{"formula": "VNbZn2La4O12", "sg": "P-1, triclinic", "xc": "DFT-r2SCAN", "remark": "the magnetic order is undecided", "total magnetic moment per atom [μB/atom]": 0.10}